DFT results

DFT-r2SCAN run on tetragonal Zr4RhIr (space group No. 97) finished: unit-cell volume = 241.9 Å³, number of atoms in the cell = 12, volume per atom = 20.16 Å³
PET-MAD-S 1.6 (machine-learned potential) run on LaPd2Ge2 (space group I4/mmm) finished: unit-cell volume = 192.9 Å³, number of atoms in the cell = 10, volume per atom = 19.29 Å³
MACE-MPA-0 (machine-learned potential) run on orthorhombic Ba2CuNiGe6 (space group No. 38) finished: unit-cell volume (Z = 2) = 429.7 Å³
r2SCAN+rVV10 run on tetragonal Ti6Ni3AgAl2 (space group No. 107) finished: unit-cell volume (24 atoms) = 352.9 Å³
DFT-PBE run on Zr2TiN3 (space group I4/mmm) finished: unit-cell volume (Z = 2) = 137.2 Å³
DFT-PBEsol run on LuNbO4 (space group P2/c) finished: unit-cell volume (12 atoms) = 139.6 Å³, volume per atom = 11.64 Å³
DFT-PBEsol run on cubic Ti7Co (space group No. 200) finished: unit-cell volume = 122.7 Å³, number of atoms in the cell = 8
DFT-PBEsol run on CaSnS2 (space group P4/mmm) finished: unit-cell volume (Z = 1) = 92.51 Å³
DFT-r2SCAN run on hexagonal Mn3Fe2Ge3 (space group No. 193) finished: unit-cell volume (Z = 2) = 218.7 Å³
DFT-r2SCAN run on MgCN2 (space group R-3m) finished: unit-cell volume (hexagonal axes, 12 atoms) = 131.6 Å³
DFT-r2SCAN run on orthorhombic VNiPt (space group No. 40) finished: unit-cell volume = 155.4 Å³, number of formula units Z = 4
B3PW91 run on rhombohedral KTlBa2Br6 (space group No. 146) finished: unit-cell volume (hexagonal axes) = 1330 Å³, number of atoms in the cell = 30